## niobium diselenide in No. 166
rVV10 results
volume of the conventional unit cell (hexagonal axes): 208.4 Å³
number of formula units Z: 3
volume per atom: 23.16 Å³

## Au₄Mg₃ in No. 148
DFT-r2SCAN results
unit cell volume (hexagonal axes, Z = 6): 736.7 Å³

## Ruddlesden-Popper Zr₂Ba₃S₇ in No. 136
r²SCAN+D4 results
volume of the unit cell (Z = 4): 1282 Å³

## Al₃PtRu₂ in No. 65
HISS results
volume of the unit cell: 158.6 Å³
number of atoms in the cell: 12

## pseudowollastonite-type strontium metasilicate
vdW-DF-cx results
cell volume V: 891.6 Å³
number of atoms in the cell: 60
volume per atom: 14.86 Å³

## Al₃ZnCa₃Ge₂ in No. 189
optB88-vdW results
volume of the unit cell (Z = 1): 192.9 Å³

## Mn5Si3-type Zr₅Si₃ in No. 193
DFT-r2SCAN results
cell volume V (Z = 2): 308.5 Å³
volume per atom: 19.28 Å³

## InIrTb in No. 189
DFT-r2SCAN results
cell volume: 191.3 Å³
number of atoms in the cell: 9
volume per atom: 21.26 Å³